First-principles data

- orthorhombic Ag<sub>3</sub>Sn, +0.75% uniaxial strain parallel to [010]: HSE lowest optical phonon at the zone centre (negative if imaginary) 62.67 cm⁻¹
- RbRhTe2 (space group R-3m), on the lattice of KRhTe2: GGA-PBEsol lowest optical phonon at the zone centre (negative if imaginary) 73.24 cm⁻¹
- Au<sub>2</sub>Nb<sub>3</sub> (space group I4/mmm), +1.5% uniaxial strain parallel to [100]: HSE lowest optical phonon at the zone centre (negative if imaginary) 94.27 cm⁻¹
- GeSe (germanium(II) selenide) (space group R-3m): BEEF-vdW (remark: doubtful: it relaxed to a cell whose proportions differ from the given one's by over 8%) lowest optical phonon at the zone centre (negative if imaginary) 46.63 cm⁻¹
- rutile magnesium difluoride (space group P4<sub>2</sub>/mnm), initial structure: rutile: r²SCAN lowest optical phonon at the zone centre (negative if imaginary) 84.53 cm⁻¹, mean lattice thermal conductivity at 300 K 23.51 W/(m K), lattice thermal conductivity across the c axis at 300 K 19.56 W/(m K), lattice thermal conductivity along the c axis at 300 K 31.41 W/(m K), mean lattice thermal conductivity at 300 K with a single isotope of each element 23.89 W/(m K) [experimental value: thermal conductivity = 15 W/(m K) (293 K), thermal conductivity = 21 W/(m K) (single crystal, in the basal plane), thermal conductivity = 30 W/(m K) (single crystal, along c)]
- BiOSe (space group I4/mmm), +2% uniaxial strain parallel to [001]: r²SCAN lowest optical phonon at the zone centre (negative if imaginary) 50.97 cm⁻¹
- Ta2CrIr (space group P4/mmm): BLYP lowest optical phonon at the zone centre (negative if imaginary) 94.95 cm⁻¹
- ordered Cd<sub>0.25</sub>Zn<sub>0.75</sub>S<sub>0.75</sub>Se<sub>0.25</sub> (space group R3m), [0001]–[11-20] shear strain: +3%: PET-MAD-S 1.6 (machine-learned potential) lowest optical phonon at the zone centre (negative if imaginary) 39.52 cm⁻¹